Simulation summary

HSE06+SOC gives tetragonal Cd1 In2 Se4 in No. 121 a undoped Seebeck coefficient (900 K) of -601 μV/K. HSE06+SOC gives orthorhombic Os1 Te2 in No. 58 a undoped Seebeck coefficient (600 K) of -77 μV/K and a undoped Seebeck coefficient (900 K) of -90 μV/K. HSE06+SOC predicts that Bi8Te9 in R-3m has a undoped Seebeck coefficient (a, 300 K) of 34 μV/K, a undoped Seebeck coefficient (a, 600 K) of -11 μV/K and a undoped Seebeck coefficient (a, 900 K) of -37 μV/K. r²SCAN+SOC predicts that orthorhombic Ba1 Cu2 Se4 Sn1 in No. 40 (remark: The undoped crystal's own electrons and holes change the coefficient by 10 μV/K or more up to 10¹⁹ per cm³ at 900 K, and the second set's often at heavier doping and lower temperature too. Those values, of which some even have their sign reversed, hang on the gap, and on giving electrons and holes the same relaxation time. r2SCAN usually makes a gap too narrow) has a undoped Seebeck coefficient (a, 600 K) of -323 μV/K, a undoped Seebeck coefficient (a, 900 K) of -207 μV/K, a undoped Seebeck coefficient (b, 600 K) of -527 μV/K, a undoped Seebeck coefficient (b, 900 K) of -309 μV/K, a undoped Seebeck coefficient (c, 600 K) of -599 μV/K and a undoped Seebeck coefficient (c, 900 K) of -385 μV/K. HSE06+SOC gives BaSrMgAsP in Cmc21 a undoped Seebeck coefficient (900 K) of -381 μV/K. HSE06 hybrid DFT gives TbSb in Fm-3m a undoped Seebeck coefficient (300 K) of -4 μV/K, a undoped Seebeck coefficient (600 K) of -8 μV/K and a undoped Seebeck coefficient (900 K) of -12 μV/K. r²SCAN+SOC predicts that hexagonal GeSe (remark: The undoped crystal's own electrons and holes change the coefficient by 10 μV/K or more up to 10¹⁹ per cm³ at 300 K, up to 10²⁰ at 600 K and up to 10²⁰ at 900 K, and the second set's often at heavier doping and lower temperature too. Those values, of which some even have their sign reversed, hang on the gap, and on giving electrons and holes the same relaxation time. r2SCAN usually makes a gap too narrow. HSE06 gives these bands a gap of 0.21 eV) has a undoped Seebeck coefficient (300 K) of -126 μV/K, a undoped Seebeck coefficient (600 K) of -98 μV/K and a undoped Seebeck coefficient (900 K) of -86 μV/K. r²SCAN+SOC predicts that orthorhombic LaS$_2$ (remark: The undoped crystal's own electrons and holes change the coefficient by 10 μV/K or more up to 10¹⁸ per cm³ at 900 K, and the second set's often at heavier doping and lower temperature too. Those values hang on the gap, and on giving electrons and holes the same relaxation time. r2SCAN usually makes a gap too narrow. HSE06 gives these bands a gap of 1.30 eV) has a undoped Seebeck coefficient (600 K) of -197 μV/K and a undoped Seebeck coefficient (900 K) of -132 μV/K. r²SCAN+SOC gives monoclinic Ga1 Ge2 Na5 in No. 11 (remark: The undoped crystal's own electrons and holes change the coefficient by 10 μV/K or more up to 10¹⁹ per cm³ at 600 K and up to 10²⁰ at 900 K, and the second set's often at heavier doping and lower temperature too. Those values, of which some even have their sign reversed, hang on the gap, and on giving electrons and holes the same relaxation time. r2SCAN usually makes a gap too narrow. HSE06 gives these bands a gap of 0.38 eV) a undoped Seebeck coefficient (300 K) of -501 μV/K, a undoped Seebeck coefficient (600 K) of -273 μV/K and a undoped Seebeck coefficient (900 K) of -202 μV/K. r²SCAN+SOC gives MgZrN2 in Pnma a undoped Seebeck coefficient (900 K) of 136 μV/K. r²SCAN+SOC gives Cu2CdSnSe2S2 in Fmm2 (remark: The undoped crystal's own electrons and holes change the coefficient by 10 μV/K or more up to 10¹⁸ per cm³ at 300 K, up to 10¹⁹ at 600 K and up to 10²⁰ at 900 K, and the second set's often at heavier doping and lower temperature too. Those values, of which some even have their sign reversed, hang on the gap, and on giving electrons and holes the same relaxation time. r2SCAN usually makes a gap too narrow. HSE06 gives these bands a gap of 0.82 eV) a undoped Seebeck coefficient (c, 300 K) of -258 μV/K, a undoped Seebeck coefficient (c, 600 K) of -134 μV/K and a undoped Seebeck coefficient (c, 900 K) of -103 μV/K. HSE06+SOC gives triclinic Ag9 B1 S6 in No. 1 a undoped Seebeck coefficient (900 K) of -548 μV/K. HSE06+SOC predicts that monoclinic Cu2 Hg1 S1 Si1 Te3 in No. 8 has a undoped Seebeck coefficient (best conducting, 600 K) of -34 μV/K, a undoped Seebeck coefficient (best conducting, 900 K) of -98 μV/K, a undoped Seebeck coefficient (second, 600 K) of -342 μV/K, a undoped Seebeck coefficient (second, 900 K) of -247 μV/K, a undoped Seebeck coefficient (third, 600 K) of -331 μV/K and a undoped Seebeck coefficient (third, 900 K) of -204 μV/K. r²SCAN+SOC predicts that tetragonal Cd1 Ge1 N2 in No. 122 (remark: The undoped crystal's own electrons and holes change the coefficient by 10 μV/K or more up to 10¹⁸ per cm³ at 900 K, and the second set's often at heavier doping and lower temperature too. Those values hang on the gap, and on giving electrons and holes the same relaxation time. r2SCAN usually makes a gap too narrow. HSE06 gives these bands a gap of 2.03 eV) has a undoped Seebeck coefficient (a, 900 K) of -510 μV/K and a undoped Seebeck coefficient (c, 900 K) of -581 μV/K. r²SCAN+SOC predicts that orthorhombic Ge2 La1 Li1 in No. 62 (remark: The undoped crystal's own electrons and holes change the coefficient by 10 μV/K or more up to 10²¹ per cm³ at 300 K, up to 10²¹ at 600 K and up to 10²¹ at 900 K, and the second set's often at heavier doping and lower temperature too. Those values, of which some even have their sign reversed, hang on the overlap, and on giving electrons and holes the same relaxation time. r2SCAN can close a real gap. HSE06 gives these bands no gap) has a undoped Seebeck coefficient (a, 300 K) of -12 μV/K, a undoped Seebeck coefficient (a, 600 K) of -19 μV/K, a undoped Seebeck coefficient (a, 900 K) of -34 μV/K, a undoped Seebeck coefficient (b, 300 K) of 12 μV/K, a undoped Seebeck coefficient (b, 600 K) of 11 μV/K and a undoped Seebeck coefficient (b, 900 K) of 3 μV/K. r²SCAN+SOC predicts that monoclinic Ag2 Ge1 Hg1 S3 Se1 in No. 8 (remark: The undoped crystal's own electrons and holes change the coefficient by 10 μV/K or more up to 10¹⁹ per cm³ at 600 K and up to 10²⁰ at 900 K, and the second set's often at heavier doping and lower temperature too. Those values, of which some even have their sign reversed, hang on the gap, and on giving electrons and holes the same relaxation time. r2SCAN usually makes a gap too narrow. HSE06 gives these bands a gap of 1.04 eV) has a undoped Seebeck coefficient (third, 300 K) of -578 μV/K, a undoped Seebeck coefficient (third, 600 K) of -280 μV/K and a undoped Seebeck coefficient (third, 900 K) of -189 μV/K. HSE06+SOC predicts that chalcopyrite In$_{0.5}$Al$_{0.5}$As has a undoped Seebeck coefficient (900 K) of -591 μV/K. HSE06+SOC predicts that trigonal Bi2 S8 Sn5 in No. 164 has a undoped Seebeck coefficient (300 K) of 72 μV/K, a undoped Seebeck coefficient (600 K) of 74 μV/K and a undoped Seebeck coefficient (900 K) of 67 μV/K. r²SCAN+SOC gives tetragonal Al3 B2 Ru4 in No. 123 (remark: The undoped crystal's own electrons and holes change the coefficient by 10 μV/K or more up to 10²¹ per cm³ at 300 K, up to 10²¹ at 600 K and up to 10²¹ at 900 K, and the second set's often at heavier doping and lower temperature too. Those values hang on the overlap, and on giving electrons and holes the same relaxation time. r2SCAN can close a real gap. HSE06 gives these bands no gap) a undoped Seebeck coefficient (300 K) of 0 μV/K, a undoped Seebeck coefficient (600 K) of 3 μV/K and a undoped Seebeck coefficient (900 K) of 7 μV/K. HSE06+SOC gives hexagonal Au2 Ba1 in No. 191 a undoped Seebeck coefficient (a, 300 K) of -6 μV/K, a undoped Seebeck coefficient (a, 600 K) of -11 μV/K, a undoped Seebeck coefficient (a, 900 K) of -16 μV/K, a undoped Seebeck coefficient (c, 300 K) of -7 μV/K, a undoped Seebeck coefficient (c, 600 K) of -12 μV/K and a undoped Seebeck coefficient (c, 900 K) of -17 μV/K. r²SCAN+SOC gives monoclinic As1 Sb1 Sn1 Zn1 in No. 9 (remark: The undoped crystal's own electrons and holes change the coefficient by 10 μV/K or more up to 10¹⁸ per cm³ at 300 K, up to 10¹⁹ at 600 K and up to 10¹⁹ at 900 K, and the second set's often at heavier doping and lower temperature too. Those values, of which some even have their sign reversed, hang on the gap, and on giving electrons and holes the same relaxation time. r2SCAN usually makes a gap too narrow. HSE06 gives these bands a gap of 0.45 eV) a undoped Seebeck coefficient (third, 300 K) of -187 μV/K, a undoped Seebeck coefficient (third, 600 K) of -142 μV/K and a undoped Seebeck coefficient (third, 900 K) of -151 μV/K. r²SCAN+SOC gives monoclinic Cd1 Cu2 S3 Si1 Te1 in No. 8 (remark: The undoped crystal's own electrons and holes change the coefficient by 10 μV/K or more up to 10¹⁸ per cm³ at 900 K, and the second set's often at heavier doping and lower temperature too. Those values hang on the gap, and on giving electrons and holes the same relaxation time. r2SCAN usually makes a gap too narrow. HSE06 gives these bands a gap of 1.70 eV) a undoped Seebeck coefficient (best conducting, 600 K) of -306 μV/K, a undoped Seebeck coefficient (best conducting, 900 K) of -246 μV/K, a undoped Seebeck coefficient (second, 600 K) of -672 μV/K, a undoped Seebeck coefficient (second, 900 K) of -470 μV/K, a undoped Seebeck coefficient (third, 600 K) of -709 μV/K and a undoped Seebeck coefficient (third, 900 K) of -448 μV/K. r²SCAN+SOC gives orthorhombic Li7 Sn2 in No. 65 (remark: The undoped crystal's own electrons and holes change the coefficient by 10 μV/K or more up to 10²⁰ per cm³ at 300 K, up to 10²¹ at 600 K and up to 10²¹ at 900 K, and the second set's often at heavier doping and lower temperature too. Those values, of which some even have their sign reversed, hang on the overlap, and on giving electrons and holes the same relaxation time. r2SCAN can close a real gap. HSE06 gives these bands no gap) a undoped Seebeck coefficient (a, 300 K) of -21 μV/K, a undoped Seebeck coefficient (a, 600 K) of -34 μV/K, a undoped Seebeck coefficient (a, 900 K) of -37 μV/K, a undoped Seebeck coefficient (b, 300 K) of -13 μV/K, a undoped Seebeck coefficient (b, 600 K) of -13 μV/K and a undoped Seebeck coefficient (b, 900 K) of -6 μV/K. HSE06+SOC predicts that InAsS in P21/m has a undoped Seebeck coefficient (third, 300 K) of -190 μV/K, a undoped Seebeck coefficient (third, 600 K) of -206 μV/K and a undoped Seebeck coefficient (third, 900 K) of -180 μV/K.